First-principles data

vdW-DF2 gives Ba2SnGeO6 in P21, #4 a volume of the unit cell of 383.4 Å³ and a number of formula units Z of 2.
MACE-MPA-0 (machine-learned potential) gives YTaO4 in C2/m a cell volume (24 atoms) of 375.9 Å³.